r2SCAN+D3(BJ) run on rhombohedral Ca2TlIO6 [R3] finished: conventional cell volume (hexagonal axes, Z = 3) = 458.7 Å³, volume per atom = 15.29 Å³
r2SCAN+rVV10 run on InAlSb2 [R3m] finished: conventional cell volume (hexagonal axes, 12 atoms) = 381.7 Å³
LDA run on rhombohedral GaAlPAs [R3m] finished: conventional cell volume (hexagonal axes) = 252.7 Å³, number of atoms in the cell = 12, volume per atom = 21.06 Å³
LDA run on BiAlTe3 [P21/m] finished: conventional cell volume = 350.5 Å³, number of formula units Z = 2, volume per atom = 35.05 Å³
PBEsol run on orthorhombic SnGaF5 [Immm] finished: conventional cell volume (Z = 2) = 222.3 Å³, volume per atom = 15.88 Å³
r2SCAN run on rhombohedral Al2NP [R3m] finished: conventional cell volume (hexagonal axes) = 180.3 Å³, number of formula units Z = 3
HISS+SOC run on Ta4IrCu3 [Pmmm] finished: conventional cell volume (Z = 1) = 120.5 Å³
PBEsol run on trigonal Zr6CO2 [P-31m] finished: conventional cell volume = 142.1 Å³, number of atoms in the cell = 9
r2SCAN+D3(BJ)-ATM run on monoclinic Sr2PdPtSb2 [Pc] finished: conventional cell volume (Z = 2) = 318.7 Å³
r2SCAN+rVV10 run on trigonal NaGaSn7 [P3m1] finished: conventional cell volume (9 atoms) = 277.5 Å³
r2SCAN run on AgAsSe2 [Pbam] finished: conventional cell volume = 381.3 Å³, number of atoms in the cell = 16, volume per atom = 23.83 Å³
HSE06 run on trigonal NaLiNb2S4 [P-3m1] finished: conventional cell volume (8 atoms) = 132.7 Å³
PBE run on InGa3AlP5 [Imm2] finished: conventional cell volume (20 atoms) = 438.9 Å³
PET-MAD-S 1.6 (machine-learned potential) run on Pb4C3Ge [P3m1] finished: conventional cell volume = 175.3 Å³, number of formula units Z = 1
BEEF-vdW run on Ca4Al6WO16 [I-43m] finished: conventional cell volume (54 atoms) = 849.4 Å³
r2SCAN run on orthorhombic ordered Zr0.5Ti0.5O2 [P2_12_12] finished: conventional cell volume = 136.4 Å³, number of atoms in the cell = 12, volume per atom = 11.37 Å³
HSEsol run on triclinic Ag6In6SbTe5S5At [P1] finished: conventional cell volume = 698.9 Å³, number of atoms in the cell = 24
MACE-MPA-0 (machine-learned potential) run on SnZnO2 [P3m1] (remark: doubtful: it relaxed to a cell whose proportions differ from the given one's by over 8%) finished: conventional cell volume = 207.5 Å³, number of formula units Z = 3
PBEsol run on Cr3Si-type Ti3Pt finished: conventional cell volume (Z = 2) = 123.3 Å³, volume per atom = 15.41 Å³
PBEsol run on monoclinic Ag2Li2TiS4 [C2] finished: conventional cell volume = 367.8 Å³, number of formula units Z = 2
PBE run on orthorhombic Pb3SSe2 [Immm] finished: conventional cell volume (Z = 2) = 348.8 Å³, volume per atom = 29.07 Å³
r2SCAN run on monoclinic K2ZrGe2O7 [C2/c] finished: conventional cell volume = 696.5 Å³, number of atoms in the cell = 48
PBE run on cubic antiperovskite Ba3NSb [Pm-3m] finished: conventional cell volume (Z = 1) = 168.5 Å³
WC run on TiVC2 [R-3m] finished: conventional cell volume (hexagonal axes) = 112.4 Å³, number of atoms in the cell = 12